1. Rh4SnSb [#63], Mössbauer signal from 119Sn nuclei: DFT (r2SCAN) Sn Mössbauer isomer shift with respect to CaSnO3 or SnO2 1.38 mm/s, quadrupolar splitting for Sn -0.34 mm/s, Sn-site Vzz 4.05 ×10²¹ V/m², EFG asymmetry parameter η at the Sn site 0.19
2. VPd3 on top of AlGaN2 (0001): r2SCAN with HSE06 band edges (remark: this method failed its lab check) n-type Schottky barrier 1.85 eV, p-type Schottky barrier 2.34 eV
3. Y2InSi2 [#127]: DFT (r2SCAN) B0 78 GPa
4. CdCl2/WSTe van der Waals heterostructure: r2SCAN+rVV10 interlayer adhesion energy 12.6 meV Å⁻², interfacial distance 3.66 Å, interfacial dipole -0.0330 eV
5. SrCaSiO4 [P21/m]: hybrid DFT (HSE06) calculated E_gap 6.3 eV
6. Pt2ZnAl [P4/mmm]: hybrid DFT (HSE06) mean atomic volume 14 Å^3/atom
7. C26H36N4O8Zn [#2]: r2SCAN+rVV10 Zn-site Vzz -3.52 ×10²¹ V/m², EFG asymmetry parameter η at the Zn site 0.25, magnitude of the Zn quadrupole coupling constant 10.4 MHz, frequency of the uppermost Zn NQR line 3.08 MHz
8. Ba2Pd6GeSb [#12]: DFT (r2SCAN) shortest Pd–Ge bond length 2.48 Å, shortest Pd–Sb bond length 2.64 Å, shortest Ba–Pd bond length 3.22 Å
9. AuInSe2 [#121]: r2SCAN+rVV10 electron mass m* in the basal (ab) plane 0.42 m0, me* along c 0.41 m0
10. LaPd3In2 [#191]: DFT (r2SCAN) ΔEf -0.7 eV atom⁻¹
11. In3Al4P4As3 [#160], P = 4.5 GPa: DFT (r2SCAN) mean atomic volume 22 Å^3/atom
12. Cu3Au7 [#12]: DFT (r2SCAN) orbital-resolved DOS at EF for Cu 3d (eV⁻¹ per Cu atom) 0.093, orbital-resolved DOS at EF for Au 5d (eV⁻¹ per Au atom) 0.090